Experimentally, UPt3 (P63/mmc) has a Sommerfeld coefficient of 424 mJ/(mol K²) (normal state, sample with Tc 0.54 K, specific heat) and a density of 19.4 g/cm³ (hexagonal). Calculations on UPt3 [P63/mmc] with r2SCAN meta-GGA yield a convex hull distance ΔE_hull of 0.0 meV/atom, an E_coh of 6.51 eV per atom, a density of states at the Fermi level of 1.11 per eV per atom, a band-structure Sommerfeld coefficient γ_band of 10.44 mJ/(mol K²), a ρ of 19.17 g/cm^3 and a heat of formation with spin-orbit effects included of -0.811 eV per atom.
With r2SCAN+rVV10, we obtain for CsAgO [I4/mmm] a CV,m at 50 K of 34.8 J/(mol K), a CV,m at 100 K of 49.8 J/(mol K), a CV,m at 200 K of 62.1 J/(mol K), a CV,m at 298 K of 67.8 J/(mol K), a CV,m at 600 K of 72.9 J/(mol K) and a CV,m at 1000 K of 74.1 J/(mol K).
With r2SCAN meta-GGA, we obtain for La2YInO6 [P2_1/c] a phonon contribution to the entropy (T = 50 K) of 20 J/(mol K), a phonon contribution to the entropy (T = 100 K) of 69 J/(mol K), a phonon contribution to the entropy (T = 200 K) of 166 J/(mol K), a phonon contribution to the entropy (T = 298 K) of 244 J/(mol K), a phonon contribution to the entropy (T = 600 K) of 402 J/(mol K) and a phonon contribution to the entropy (T = 1000 K) of 525 J/(mol K).
Calculations on SmCoGe [P4/nmm] with PBEsol+DMFT yield a Sommerfeld coefficient γ of 10.170 mJ/(mol K²).
Calculations on Ba2VS4 [I4/mmm] with r2SCAN meta-GGA yield a convex hull distance ΔE_hull of 89 meV/atom, an E_coh of 4.76 eV per atom, a density of states at the Fermi level of 0.36 per eV per atom, a band-structure Sommerfeld coefficient γ_band of 6.02 mJ/(mol K²) and a ρ of 4.37 g/cm^3.
With PBEsol+DMFT, we obtain for a slab cut parallel to the (10-10) plane of Rh2In2Sn (about 8 Å thick, orientation given in the ordered crystal's axes, with aluminum in place of the outermost indium) a Sommerfeld coefficient γ of 7.370 mJ/(mol K²).
Calculations on TiNiSi4 [F222] with PBEsol+DMFT yield a Sommerfeld coefficient γ of 7.740 mJ/(mol K²).
With a learned potential, quasi-harmonic to first order, at constant pressure, without any electrons' part, on a structure that the potential relaxed and DFT didn't, we obtain for Mg2GaSbN4 [Pc] a constant-pressure heat capacity at 300 K from a machine-learning potential of 142.4 J/(mol K).